r2SCAN+rVV10 run on ordered PtS0.5Se1.5 (space group #6), 2D sheet, 1 ML finished: cleaving energy = 0.4 J m⁻²
r2SCAN run on Ga3Au2Ag2 (space group #12) (remark: metallic, and in good metals electrons carry most of the heat) finished: bulk/shear modulus ratio = 4.04, compressional wave velocity = 3.25 km s⁻¹, transverse sound velocity = 1.40 km s⁻¹, average elastic wave velocity v_m = 1.58 km s⁻¹, Debye temperature = 179 K, κ_L,min = 0.49 W/(m·K)